GGA-PBEsol gives NiPt3Ge2 (space group No. 26) a unit cell volume (12 atoms) of 175.8 Å³ and a volume per atom of 14.65 Å³.